At the DFT-r2SCAN level, CuReF6 (P-1) shows a sizes of spin moments (with spin-orbit coupling, Cu) of 0.62 μB and a sizes of spin moments (with spin-orbit coupling, Re) of 1.29 μB.
According to DFT-r2SCAN, Na2Hg(HF2)F4 (Pnnm, orthorhombic) has a sizes of spin moments (with spin-orbit coupling, Hg) of 0.33 μB and a net spin moment (with spin-orbit coupling) of 0.97 μB per formula unit.
According to DFT-r2SCAN, Zr2FeIr (P4/mmm) has a sizes of spin moments (with spin-orbit coupling, Zr) of 0.26 μB, a sizes of spin moments (with spin-orbit coupling, Fe) of 1.82 μB, a sizes of spin moments (with spin-orbit coupling, Ir) of 0.17 μB and a net spin moment (with spin-orbit coupling) of 0.96 μB per formula unit.
According to DFT-r2SCAN, LaFeSn3 (I4mm, tetragonal) has a sizes of spin moments (with spin-orbit coupling, Fe) of 2.08 μB and a net spin moment (with spin-orbit coupling) of 1.31 μB per formula unit.
At the DFT-r2SCAN level, CoRuZnSn (F-43m, cubic) shows a sizes of spin moments (with spin-orbit coupling, Co) of 1.21 μB.
According to DFT-r2SCAN, Fe2CoSn (F-43m, cubic) has a sizes of spin moments (with spin-orbit coupling, Co) of 1.45 μB and a net spin moment (with spin-orbit coupling) of 6.41 μB per formula unit.
According to DFT-r2SCAN, Ce3Pt4 (R-3) has a sizes of spin moments (with spin-orbit coupling, Ce) of 0.79 μB and a net spin moment (with spin-orbit coupling) of 2.63 μB per formula unit.
According to r2SCAN+rVV10, Cs2NaZrI6 (C2/m, monoclinic) has a sizes of spin moments (with spin-orbit coupling, Zr) of 0.66 μB.
At the r2SCAN+U level, Ni2InTaO6 (R3) shows a sizes of spin moments (with spin-orbit coupling, Ni) of 1.68 μB.
According to DFT-r2SCAN, AcCrPuO6 (P-31c) has a sizes of spin moments (with spin-orbit coupling, Cr) of 2.22 μB, a sizes of spin moments (with spin-orbit coupling, Pu) of 2.17 μB and a net spin moment (with spin-orbit coupling) of 4.84 μB per formula unit.
According to r2SCAN+rVV10, Cs2NaPuAt6 (Fm-3m, cubic) has a sizes of spin moments (with spin-orbit coupling, Pu) of 4.84 μB and a net spin moment (with spin-orbit coupling) of 4.92 μB per formula unit.
According to DFT-r2SCAN, Li3PuTi2Se6 (C2/m, monoclinic) has a sizes of spin moments (with spin-orbit coupling, Pu) of 4.49 μB, a sizes of spin moments (with spin-orbit coupling, Ti) of 0.93 μB and a net spin moment (with spin-orbit coupling) of 6.84 μB per formula unit.
At the DFT-r2SCAN level, CrPt8 (I4/mmm, tetragonal) shows a sizes of spin moments (with spin-orbit coupling, Cr) of 2.95 μB and a net spin moment (with spin-orbit coupling) of 3.10 μB per formula unit.
At the DFT-r2SCAN level, Li3NpSe4 (P2/c) shows a sizes of spin moments (with spin-orbit coupling, Np) of 2.39 μB and a sizes of spin moments (with spin-orbit coupling, Se) of 0.12 μB.
At the DFT-r2SCAN level, Fr2YbF6 (P-62m, hexagonal) shows a sizes of spin moments (with spin-orbit coupling, Yb) of 1.10 μB.
At the DFT-r2SCAN level, Hf4NiZn3 (P4/mmm, tetragonal) shows a sizes of spin moments (with spin-orbit coupling, Ni) of 0.48 μB.
At the DFT-r2SCAN level, Ti4MnIr (P4/mmm, tetragonal) shows a sizes of spin moments (with spin-orbit coupling, Mn) of 1.85 μB.
At the r2SCAN+U level, CaLaFeSnO6 (Pc) shows a sizes of spin moments (with spin-orbit coupling, Fe) of 4.01 μB.
According to r2SCAN+U, Rb2NiPt2O6 (C2/m, monoclinic) has a sizes of spin moments (with spin-orbit coupling, Ni) of 1.69 μB and a net spin moment (with spin-orbit coupling) of 2.00 μB per formula unit.
According to r2SCAN+U+rVV10, Li5CrI8 (Cmmm, orthorhombic) has a sizes of spin moments (with spin-orbit coupling, Cr) of 3.23 μB and a net spin moment (with spin-orbit coupling) of 3.02 μB per formula unit.
At the DFT-r2SCAN level, Co2Ni5Pt (Immm) shows a sizes of spin moments (with spin-orbit coupling, Co) of 2.05 μB, a sizes of spin moments (with spin-orbit coupling, Ni) of 0.82 μB, a sizes of spin moments (with spin-orbit coupling, Pt) of 0.29 μB and a net spin moment (with spin-orbit coupling) of 7.88 μB per formula unit.
According to DFT-r2SCAN, Sc4GaSnO (Cmcm) has a sizes of spin moments (with spin-orbit coupling, Sc) of 0.13 μB and a net spin moment (with spin-orbit coupling) of 0.99 μB per formula unit.
According to DFT-r2SCAN, Ni3CrTe4 (P-43m, cubic) has a sizes of spin moments (with spin-orbit coupling, Cr) of 2.73 μB.
According to r2SCAN+rVV10, SrU2S6 (P-31m, trigonal) has a sizes of spin moments (with spin-orbit coupling, U) of 1.08 μB.